DFT results

| crystal | method | interfacial energy σ [J m-2] |
|---|---|---|
| Si(001) contacted by YSi, with interfacial B | r²SCAN | 1.00 |